Simulation summary

VNi5Al4 [P4/mmm]
functional: DFT-r2SCAN
volume of the conventional unit cell (Z = 1): 118.4 Å³

wurtzite CdS [P63mc]
functional: DFT-PBE
volume of the conventional unit cell: 104.4 Å³
number of atoms in the cell: 4
volume per atom: 26.11 Å³